DFT results

Task: estimate the r2SCAN meta-GGA result for InHgF6 (P-1, #2).
Answer: electron effective mass m* 22.00 m_e

Task: estimate the r2SCAN meta-GGA result for Lu2PoO2 (I4/mmm).
Answer: electron effective mass m* 1.00 m_e

Q: What does DFT-LDA give for γ-Ta2Ba4O9 (P63/m, #176) (at 4 GPa)?
A: The electron effective mass m* is 0.90 m_e.

Task: estimate the r2SCAN+rVV10 result for PmNdBr3 (C2/m, #12).
Answer: electron effective mass m* 1.50 m_e

Task: estimate the r2SCAN meta-GGA result for Bi2Yb4O (I4/mmm, #139).
Answer: electron effective mass m* 0.16 m_e

Q: What does r2SCAN meta-GGA give for ordered Cs0.5Rb0.5GaS2 (C2, #5) (remark: doubtful)?
A: The electron effective mass m* is 0.33 m_e.

Task: estimate the r2SCAN meta-GGA result for Ra(BF4)Cl (Pmn21).
Answer: electron effective mass m* 0.47 m_e

Task: estimate the r2SCAN meta-GGA result for BiLaBa2O6 (P21/c, #14).
Answer: electron effective mass m* 0.53 m_e